First-principles data

| Crystal | Symmetry | Theory | Result |
|---|---|---|---|
| Bi3AsTe6 | R3m | r²SCAN and r²SCAN+rVV10 | optical permittivity ε_opt 29.5; RI 5.43; birefringence 1.179; reflectivity below the band gap 0.475; αel 71.8 Å³ per formula unit; highest polar LO phonon frequency 176 cm^-1 |
| Ba2Co(AsO4)2 | P-1 | r²SCAN+U and HSE06 | optical permittivity ε_opt 2.90; ε_ion 6.06; RI 1.70; birefringence 0.076; reflectivity below the band gap 0.068; αel 19.8 Å³ per formula unit |
| BaSm2Ti3O10 | Cmcm | HSE | optical permittivity ε_opt 4.52; RI 2.13; birefringence 0.065; reflectivity below the band gap 0.130; αel 26.7 Å³ per formula unit |
| FeSn2(CN)6 | P-3 | r²SCAN and r²SCAN+rVV10 | optical permittivity ε_opt 3.97; ε_ion 4.47; RI 1.99; birefringence 0.131; reflectivity below the band gap 0.110; αel 27.3 Å³ per formula unit |
| Be2Si2C3 | I-4m2 | r²SCAN | optical permittivity ε_opt 6.84; lowest zone-center optical phonon frequency 305 cm^-1; top of the phonon spectrum at Γ with the LO–TO correction applied 975 cm^-1; average frequency ω_avg of the polar lattice vibrations 662 cm^-1 |
| BaCuScS3 | Cmcm | HSE | optical permittivity ε_opt 6.23; RI 2.50; birefringence 0.205; reflectivity below the band gap 0.183; αel 19.5 Å³ per formula unit |
| LiSbSe2 | Fd-3m | r²SCAN | optical permittivity ε_opt 12.15; lowest zone-center optical phonon frequency -18 cm^-1; top of the phonon spectrum at Γ with the LO–TO correction applied 266 cm^-1 |
| LiBrO4·H2O | C2/c | r²SCAN | optical permittivity ε_opt 2.51; ε_ion 3.34; RI 1.58; birefringence 0.027; reflectivity below the band gap 0.051; αel 7.83 Å³ per formula unit |
| Bi2O2S (bismuth oxysulfide) | Pnnm | HSE | optical permittivity ε_opt 8.75; RI 2.96; birefringence 0.262; reflectivity below the band gap 0.245; αel 15.5 Å³ per formula unit |
| TiVO4 | C2/m | HSE | optical permittivity ε_opt 5.08; RI 2.25; birefringence 0.130; reflectivity below the band gap 0.148; αel 9.69 Å³ per formula unit |
| Al3AsSe3 | Cm | HSE | optical permittivity ε_opt 6.03; RI 2.46; birefringence 0.029; reflectivity below the band gap 0.177; αel 25.3 Å³ per formula unit |
| Ba6Y2Co4O15 | P2/c | r²SCAN+U and PBEsol+U | optical permittivity ε_opt 5.16; ε_ion 16.6; RI 2.27; birefringence 0.076; reflectivity below the band gap 0.151; αel 60.6 Å³ per formula unit |